anatase-type ZrO2 [I41/amd] / SevenNet-l3i5 (machine-learned potential) / unit-cell volume 178.4 Å³ / number of formula units Z 4
C₂PbSi [I4̄2d, no. 122] / PET-MAD-S 1.6 (machine-learned potential) / unit cell volume (16 atoms) 222.1 Å³
HgMg₂S₄Zn [P4̄2m, no. 111] / r2SCANh / volume of the conventional unit cell 179.8 Å³ / number of atoms in the cell 8 / volume per atom 22.48 Å³
As₃GaIn₆P₄ [R3m, no. 160] / DFT (r2SCAN) / unit cell volume (hexagonal axes, Z = 3) 1096 Å³ / volume per atom 26.09 Å³